## Pt8Cd intermetallic (I4/mmm, No. 139)
r²SCAN results
unit cell volume: 281.0 Å³
number of atoms in the cell: 18

## TlAgCd2S4 (thallium silver cadmium sulfide) (Pmn2_1, No. 31)
r2SCAN+rVV10 results
cell volume: 402.7 Å³
number of atoms in the cell: 16
volume per atom: 25.17 Å³

## alpha-silver gallium oxide (R-3m, No. 166)
LDA results
unit cell volume (hexagonal axes, 12 atoms): 138.6 Å³

## Zr2VC3 (zirconium vanadium carbide) (Immm, No. 71)
PBEsol results
unit cell volume (Z = 2): 137.1 Å³

## chromium monosilicide (CrSi) (P2_13, No. 198)
r2SCAN+D4 results
unit-cell volume (Z = 4): 97.44 Å³

## FeMgSiO4 (Pnma, No. 62)
r2SCAN+U results
conventional cell volume (Z = 4): 299.9 Å³
volume per atom: 10.71 Å³

## VNiSb (vanadium nickel antimonide) (P6_3/mmc, No. 194)
SevenNet-0 (machine-learned potential) results
volume of the conventional unit cell (Z = 2): 89.03 Å³
volume per atom: 14.84 Å³

## ScAlN2 (scandium aluminum nitride) (Pna2_1, No. 33)
PBEsol results
cell volume V: 190.4 Å³
number of formula units Z: 4